DFT results

Calculations on Ni2MnIn (No. 123) with PBE yield a unit cell volume of 55.99 Å³ and a number of formula units Z of 1.

Calculations on Cs3AcI6 (P21/c) with PBE yield a unit cell volume (20 atoms) of 1198 Å³ and a volume per atom of 59.90 Å³.

Calculations on aluminum with r2SCAN yield a unit cell volume (4 atoms) of 63.71 Å³.

Calculations on TaNbPd2 (No. 123) with optB88-vdW yield a unit cell volume of 65.43 Å³, a number of formula units Z of 1 and a volume per atom of 16.36 Å³.

Calculations on InSnF3 (No. 19) with optB86b-vdW yield a unit cell volume of 383.0 Å³, a number of atoms in the cell of 20 and a volume per atom of 19.15 Å³.

Calculations on Ag8In8SbTe7S7I (No. 1) with HSEsol yield a unit cell volume (32 atoms) of 921.0 Å³ and a volume per atom of 28.78 Å³.

Calculations on LaMgAl (No. 74) with r2SCAN yield a unit cell volume of 298.0 Å³ and a number of formula units Z of 4.

With r²SCAN+rVV10, we obtain for FeRhCoSi (No. 216) a unit cell volume (16 atoms) of 193.0 Å³.

With r2SCAN, we obtain for TlMn4O8 (Cm) a unit cell volume of 283.1 Å³ and a number of atoms in the cell of 26.

With r2SCAN, we obtain for GeSi5C2 (R3m) a unit cell volume (hexagonal axes) of 362.2 Å³ and a number of atoms in the cell of 24.

Calculations on PbSnHgSe3 (P21/m) with PBEsol yield a unit cell volume (Z = 2) of 336.4 Å³.

Calculations on strontium hydroxide (No. 62) with BLYP yield a unit cell volume (Z = 4) of 258.2 Å³.

Calculations on LaPtGa3 (No. 107) with r²SCAN+SOC yield a unit cell volume of 200.2 Å³ and a number of formula units Z of 2.

With PET-MAD-S 1.6+D3(BJ) (machine-learned potential), we obtain for C4H6Cl10Si4 (No. 2) a unit cell volume (Z = 1) of 443.5 Å³.

With LDA, we obtain for calcium telluride (No. 166) a unit cell volume (hexagonal axes, Z = 6) of 467.9 Å³.

With r²SCAN+D3(BJ), we obtain for BaPtSO6 (P312) a unit cell volume (9 atoms) of 120.5 Å³ and a volume per atom of 13.39 Å³.